Calculated properties

r2SCAN+rVV10 gives Cu2HgBeO5 (P-4m2) a theoretical Eg (direct) of 0.16 eV.
HSEsol gives LiAlSnSe4 (I-4) a theoretical Eg (direct) of 2.58 eV.
hybrid DFT (HSE06) gives AgZn3GaS5 (P1) a theoretical Eg (direct) of 2.91 eV and a theoretical Eg^SOC of 2.90 eV.
hybrid DFT (HSE06) gives BaBiCuSe3 (P21/m) a theoretical Eg (direct) of 1.55 eV, a theoretical Eg^SOC of 0.91 eV and a theoretical Eg^dir (with SOC) of 0.94 eV.
hybrid DFT (HSE06) predicts that YCr(BO3)2 (R-3) has a theoretical Eg (direct) of 5.16 eV and a theoretical Eg^SOC of 5.16 eV.
hybrid DFT (HSE06) predicts that Ra2HfSnO6 (Fm-3m) has a theoretical Eg (direct) of 5.36 eV, a theoretical Eg^SOC of 5.32 eV and a theoretical Eg^dir (with SOC) of 5.32 eV.
r2SCAN+rVV10 predicts that C12H8N2O6S (P21) has a theoretical Eg (direct) of 2.53 eV.
DFT (r2SCAN) gives Na2AmIO6 (R-3) a theoretical Eg (direct) of 0.38 eV and a theoretical Eg^SOC of 0.17 eV.
hybrid DFT (HSE06) gives Bi5O7(NO3) (P21/c) a theoretical Eg (direct) of 3.98 eV, a theoretical Eg^SOC of 3.76 eV and a theoretical Eg^dir (with SOC) of 3.83 eV.
hybrid DFT (HSE06) predicts that MgSi2O5 (C2/c) has a theoretical Eg (direct) of 6.32 eV.
hybrid DFT (HSE06) predicts that Rb2ZnGeCl6 (R-3) has a theoretical Eg (direct) of 3.61 eV and a theoretical Eg^SOC of 2.72 eV.
hybrid DFT (HSE06) predicts that Cs2VAs2 (Ibam) has a theoretical Eg (direct) of 0.76 eV.
hybrid DFT (HSE06) predicts that C6H10N4 (P21/c) has a theoretical Eg (direct) of 4.05 eV and a theoretical Eg^SOC of 3.83 eV.
hybrid DFT (HSE06) gives Cu2PO4 (P-1) a theoretical Eg (direct) of 1.07 eV.
hybrid DFT (HSE06) gives C9H10CoO9 (P-1) a theoretical Eg (direct) of 3.79 eV.
hybrid DFT (HSE06) gives TlAlF4 (P4/mmm) a theoretical Eg (direct) of 5.51 eV.